First-principles data

[r²SCAN] TaFeRuPt (Pmmm, No. 47): EFG tensor eigenvalue Vzz for Fe = 6.91 ×10²¹ V/m², EFG asymmetry parameter η at the Fe site = 0.46
[r²SCAN+U] Cu3GaV4O14 (P1, No. 1): EFG tensor eigenvalue Vzz for Ga = 4.02 ×10²¹ V/m², EFG asymmetry parameter η at the Ga site = 0.42, magnitude of the Ga quadrupole coupling constant = 16.6 MHz, highest NQR transition frequency for Ga = 8.55 MHz